Simulation summary

L21 InFeCo$_{2}$ by DFT-r2SCAN → density ρ 9.14 g/cm³, energy relative to the most stable decomposition products 150 meV per atom, crystal binding energy relative to isolated atoms 4.09 eV/atom, Fermi-level density of states 0.60 per eV per atom
PdSeO$_{3}$ (space group P2$_{1}$/m, #11) by r²SCAN + SOC (remark: The undoped crystal's own electrons and holes change the coefficient by 10 μV/K or more up to 10¹⁸ per cm³ at 900 K, and the second set's often at heavier doping and lower temperature too. Those values hang on the gap, and on giving electrons and holes the same relaxation time. r2SCAN usually makes a gap too narrow. HSE06 gives these bands a gap of 2.80 eV) → thermopower S (undoped, best-conducting direction, 900 K) 763 μV/K, 900 K undoped thermopower along the axis of second-highest σ -571 μV/K, Seebeck coeff. (intrinsic, 3rd most conductive direction, 900 K) -544 μV/K
Ta2NiP (space group P21/m), (100) surface, ending in NiP over 2 Ta by DFT-r2SCAN → specific surface energy 2.38 J/m²
Y2SnSe4 (space group R-3m), scheme: MBD-FI, parts: layers by HSE06 without dispersion (on r²SCAN+rVV10's structures) → E$_{exf}$ (HSE06, no dispersion) -1.2 meV/Å²